marcasite RuP2 / HSE06, on the structure from r2SCAN, of the electrons alone, at long wavelengths / refractive index in HSE06: 3.884 / birefringence in HSE06: 0.293
W7Ba5K4O28 (space group P-4) / HSE06, on the structure from r2SCAN, of the electrons alone, at long wavelengths / refractive index in HSE06: 1.700 / birefringence in HSE06: 0.013
PtS (space group P42/mmc) / HSE06, on the structure from r2SCAN, of the electrons alone, at long wavelengths / refractive index in HSE06: 3.231 / birefringence in HSE06: 0.540
TlTaBr5Cl3 (space group P1) / HSE06, on the structure from r2SCAN+rVV10, of the electrons alone, at long wavelengths / refractive index in HSE06: 2.095 / birefringence in HSE06: 0.404
Li2SrCaF6 (space group Cm) / HSE06, on the structure from HSE06, of the electrons alone / refractive index in HSE06: 1.469 / birefringence in HSE06: 0.021
Zn2BeMoN4 (space group I-4) / HSE06, on the structure from r2SCAN+rVV10, of the electrons alone, at long wavelengths / refractive index in HSE06: 2.565 / birefringence in HSE06: 0.013
otavite (CdCO3) / HSE06, on the structure from r2SCAN, of the electrons alone, at long wavelengths / refractive index in HSE06: 1.728 / birefringence in HSE06: 0.203; vs experiment: refractive index 1.828 (calcite type, at 589 nm, in the basal plane)